[DFT (r2SCAN)] hexagonal RbCaIrH6 [#186] (remark: without LO-TO splitting): top zone-centre optical mode = 2078 cm⁻¹
[DFT (r2SCAN)] wurtzite MgO [P63mc]: harmonic mean of the directional hole effective masses = 1.078 m₀
[DFT (r2SCAN)] rhombohedral RbNaPb2O3 [#155]: heat of formation = -1.4 eV atom⁻¹
[DFT (LDA)] tetragonal CuGeP2 [#122]: cell volume per atom = 18 Å³/atom
[MACE-MPA-0+D3(BJ) (machine-learned potential)] monoclinic Bi2Sb2STe5 [#6], 2D form, 2L: cleavage energy Ecl = 0.4 J/m²
[r2SCAN+U] monoclinic Ac2NiTcO6 [#13]: cell volume per atom = 13 Å³/atom
[DFT (r2SCAN)] monoclinic SbAsO3 [#14]: crystal density = 4.49 g/cc, energy relative to competing phases = 34 meV per atom, cohesive energy (E_coh) = 4.11 eV atom⁻¹
[vdW-DF-C09] LiSiNO [Pca21], -3.6% uniaxial strain along [010]: cell volume per atom = 10 Å³/atom
[DFT-PBEsol] Co2P [Fm-3m]: electronic density of states near the Fermi level (within about 0.2 eV) = 0.508 states/eV per atom, average band velocity magnitude at EF = 5.024 10⁵ m/s, polycrystalline shear modulus in the Voigt-Reuss-Hill approximation = 123.4 GPa, VRH-averaged elastic modulus E = 318.1 GPa, elastic stiffness constant C11 = 475.6 GPa, elastic stiffness constant C12 = 138.4 GPa
[DFT-PBEsol] trigonal Al2PSb [#156]: heat of formation = -0.3 eV atom⁻¹
[hybrid DFT (HSE06)] cubic LiTiFeH6 [#216]: calculated minimum direct energy gap = 1.75 eV
[DFT (r2SCAN)] hexagonal Sr2Mg3Zn [#194]: spectral width of the hyperbolic region = 0.00 eV, chroma = 2, color coordinate L* = 86, a* value = 2, CIE b* = 0.00, lowest plasma energy ħω_p over all polarisations = 2.78 eV